With r²SCAN, we obtain for CuAlBPN₄ [I4̄] a total magnetic moment of 0.00 μB/formula unit.
With r²SCAN, we obtain for TaW₇ [P4/mmm] a magnetic moment per formula unit of 0.00 μB.